DFT results

- Bi12SnO20 (I23), interstitial Ni: r²SCAN, against HSE06's band edges donor energy level below the bottom of the conduction band 0.71 eV, acceptor transition level relative to the valence band maximum 3.16 eV, depth ΔE of the deepest defect level from the closer of E_c and E_v 1.46 eV